DFT results

formula & space group & system & method & remark & result \\
\hline
Ni7(PO4)6 & P-1 & - & r²SCAN+U & - & V/N 10.6 Å³/atom \\
Y3CrS6 & Pnnm & - & r²SCAN shifted to the HSE06 gap & - & theoretical absorption edge offset above E_g 0.74 eV; optical absorption edge at 10 μm⁻¹ (direct transitions only) 2.74 eV; direct-transition absorption coefficient α(589 nm) 3.2 per μm; ideal solar cell efficiency for a 0.5 μm thick absorber with direct absorption only 14.4 % \\
LiAt & P63mc & - & r²SCAN+rVV10 & - & effective mass of conduction electrons within the a–b plane 0.27 mₑ; electron mass parallel to the c-axis 0.26 mₑ \\
Sc5CoPd2 & Pbam & - & r2SCAN meta-GGA & - & density of states at the Fermi level 0.58 per eV per atom \\
PdGa3Sn & P21/m & - & r2SCAN meta-GGA & - & N(E_F) with SOC 0.31 per eV per atom \\
Li2TeIBr5 & Cm & -2% uniaxial strain along [100] & PBEsol+D3(BJ) & - & strain energy 1.389 meV/atom; longitudinal stress in uniaxial tension (+) or compression (−) -0.816 GPa \\
NiNb2O6 & P42/mnm & - & r²SCAN+U & - & maximum atomic magnetic moment μ_max 1.70 μB; volume magnetization μ_0M 0.00 T; energy advantage of parallel spin alignment over the best alternative arrangement -4 meV per magnetic atom \\
Sc4Mg3Sn & R-3m & - & r2SCAN meta-GGA & metallic, and in good metals electrons carry most of the heat & Pugh's ratio B/G 1.93; v_l 5.40 km/s; S-wave velocity V_S 2.99 km/s; v_m 3.33 km/s; Debye temperature 351 K; minimum lattice thermal conductivity κ_min 0.79 W m⁻¹ K⁻¹ \\
Ca2MgPt3Si4 & P-4m2 & - & r2SCAN meta-GGA & - & EFG V_zz (Ca) 1.35 ×10²¹ V/m²; asymmetry parameter of the electric field gradient at Ca 0.21; magnitude of C_Q(Ca) 1.33 MHz; position of the highest-frequency peak in the calcium NQR spectrum 0.283 MHz; EFG V_zz (Mg) -0.15 ×10²¹ V/m²; asymmetry parameter of the electric field gradient at Mg 0.00 \\
K2RbIrH6 & Fm-3m & - & HSE06+BSE & - & BSE refractive index at 589 nm 2.014 \\
4H-SiC & - & vanadium replacing Si, position 2a, x/a = 0, y/b = 0, z/c = 0 & r²SCAN with HSE06 band edges & - & zero-phonon line energy E_ZPL for capture of an electron by the defect with charge +1 1.66 eV; E_rel (e⁻ capture at q = +1) 0.35 eV; mean phonon energy ħω for electron capture at q = +1 93 meV; lower bound on the HR factor for electron capture at charge +1 3.8; classical activation energy for non-radiative electron capture by a centre of charge +1 1.22 eV; emission peak energy for radiative electron capture in charge state +1 1.31 eV \\
Mg3Ag4Zn2 & C2/m & - & r2SCAN meta-GGA & - & mean Bader charge on magnesium atoms 1.54 e; mean Bader charge on silver atoms -1.05 e; mean Bader charge on zinc atoms -0.21 e \\